DFT results

compound  space group  method  result
orthorhombic antimony sulfoiodide (SbSI)  Pnma, #62  r2SCAN+rVV10  mean Sb Bader volume 23.8 Å³; mean S Bader volume 29.8 Å³; mean I Bader volume 44.4 Å³
LaPd4Au  Cmmm  r²SCAN  mean La Bader volume 21.3 Å³; mean Pd Bader volume 17.8 Å³; mean Au Bader volume 20.9 Å³
monoclinic intermetallic BaAuSn2  C2/c, #15  r²SCAN  mean Ba Bader volume 28.4 Å³; mean Au Bader volume 29.4 Å³; mean Sn Bader volume 29.9 Å³
IrO3  P6322  r²SCAN  mean Ir Bader volume 10.3 Å³; mean O Bader volume 10.5 Å³
orthorhombic Ba2SrS3 (barium strontium sulfide)  Immm, #71  r2SCAN+rVV10  mean Ba Bader volume 27.1 Å³; mean Sr Bader volume 19.9 Å³; mean S Bader volume 37.0 Å³
monoclinic Ba9La2S12 (barium lanthanum sulfide)  C2/m, #12  r2SCAN+rVV10  mean Ba Bader volume 27.6 Å³; mean La Bader volume 22.2 Å³; mean S Bader volume 37.1 Å³
orthorhombic C8H12N2NiO4S  Pmc21, #26  r2SCAN+rVV10  mean N Bader volume 11.5 Å³; mean H Bader volume 5.5 Å³; mean Ni Bader volume 9.3 Å³; mean C Bader volume 10.3 Å³; mean O Bader volume 14.4 Å³; mean S Bader volume 3.5 Å³
monoclinic KMnNpSe3 (potassium manganese neptunium selenide)  P21/m, #11  r2SCAN+rVV10  mean K Bader volume 21.7 Å³; mean Mn Bader volume 14.1 Å³; mean Np Bader volume 22.0 Å³; mean Se Bader volume 37.6 Å³
tetragonal AlAu2Cu2MgSc2  P-4m2, #115  r²SCAN  mean Sc Bader volume 10.6 Å³; mean Mg Bader volume 5.8 Å³; mean Cu Bader volume 19.0 Å³; mean Au Bader volume 28.9 Å³; mean Al Bader volume 10.4 Å³
PuSe  R-3m  r²SCAN  mean Pu Bader volume 22.3 Å³; mean Se Bader volume 28.7 Å³
orthorhombic La327 (La3Ni2O7)  Cmcm, #63  r2SCAN+U  mean La Bader volume 17.8 Å³; mean Ni Bader volume 7.6 Å³; mean O Bader volume 11.9 Å³
tetragonal TiNi5Sb (titanium nickel antimonide)  P4/mmm, #123  r²SCAN  mean Ti Bader volume 8.8 Å³; mean Ni Bader volume 12.6 Å³; mean Sb Bader volume 20.7 Å³
ScMo3  Immm  r²SCAN  mean Sc Bader volume 10.2 Å³; mean Mo Bader volume 18.8 Å³
Pd12CuGa3  P4/mmm  r²SCAN  mean Pd Bader volume 15.5 Å³; mean Cu Bader volume 11.3 Å³; mean Ga Bader volume 11.9 Å³
monoclinic CoP4O12  P21, #4  r2SCAN+U  mean Co Bader volume 7.5 Å³; mean P Bader volume 2.9 Å³; mean O Bader volume 16.4 Å³
La5Ge2P2  Cmce  r2SCAN+rVV10  mean La Bader volume 24.0 Å³; mean Ge Bader volume 30.1 Å³; mean P Bader volume 31.7 Å³
Remeika phase Sn13Rh4Sr3  -  r²SCAN  mean Sr Bader volume 18.6 Å³; mean Rh Bader volume 21.8 Å³; mean Sn Bader volume 25.9 Å³
TlGeICl2  Cm  r2SCAN+rVV10  mean Tl Bader volume 35.5 Å³; mean Ge Bader volume 17.2 Å³; mean I Bader volume 48.1 Å³; mean Cl Bader volume 31.1 Å³
parkerite-type Bi2Rh3S2  -  r²SCAN  mean Rh Bader volume 16.9 Å³; mean Bi Bader volume 24.0 Å³; mean S Bader volume 20.9 Å³
trigonal Ta3SeBr7  P3m1, #156  r2SCAN+rVV10  mean Ta Bader volume 14.2 Å³; mean Se Bader volume 27.6 Å³; mean Br Bader volume 30.3 Å³
Ti3MoIn2  Cmmm  r²SCAN  mean Ti Bader volume 12.1 Å³; mean Mo Bader volume 22.9 Å³; mean In Bader volume 23.8 Å³
BaMoN3  C2/m  r²SCAN  mean Ba Bader volume 25.8 Å³; mean Mo Bader volume 11.6 Å³; mean N Bader volume 15.5 Å³
MgAl4S7  Pmn21  r²SCAN  mean Mg Bader volume 7.5 Å³; mean Al Bader volume 5.3 Å³; mean S Bader volume 35.0 Å³
LaInS3  Pnma  r²SCAN  mean La Bader volume 20.7 Å³; mean In Bader volume 14.8 Å³; mean S Bader volume 25.2 Å³
Y2Co4InGe3  P-4m2  r²SCAN  mean Y Bader volume 15.2 Å³; mean Co Bader volume 15.2 Å³; mean In Bader volume 18.9 Å³; mean Ge Bader volume 18.5 Å³
orthorhombic Sn3Te2Se  Immm, #71  r2SCAN+rVV10  mean Sn Bader volume 25.2 Å³; mean Te Bader volume 36.9 Å³; mean Se Bader volume 31.2 Å³
orthorhombic intermetallic Ni2RhZn  Cmmm, #65  r²SCAN  mean Ni Bader volume 11.1 Å³; mean Rh Bader volume 14.7 Å³; mean Zn Bader volume 10.8 Å³
orthorhombic La2YZnS5 (lanthanum yttrium zinc sulfide)  Cmc21, #36  r²SCAN  mean La Bader volume 21.4 Å³; mean Y Bader volume 14.3 Å³; mean Zn Bader volume 12.3 Å³; mean S Bader volume 26.7 Å³
orthorhombic intermetallic Mn5CuAl6  Cmmm, #65  r²SCAN  mean Mn Bader volume 15.7 Å³; mean Cu Bader volume 17.0 Å³; mean Al Bader volume 11.6 Å³
SrLa14Y  P4/mmm  r²SCAN  mean Sr Bader volume 26.0 Å³; mean La Bader volume 40.0 Å³; mean Y Bader volume 38.4 Å³
FeCrGeSe4  P4122  r²SCAN  mean Fe Bader volume 15.0 Å³; mean Cr Bader volume 10.7 Å³; mean Ge Bader volume 15.0 Å³; mean Se Bader volume 27.6 Å³
Cr4Mn5Al  P4/mmm  r²SCAN  mean Cr Bader volume 13.7 Å³; mean Mn Bader volume 14.7 Å³; mean Al Bader volume 13.5 Å³